| Compound | Symmetry | Functional | Magnetic moment [μB per formula unit] |
|---|---|---|---|
| Tl2Sb3Te6 | R-3m, #166 | r²SCAN+rVV10 | 0.00 |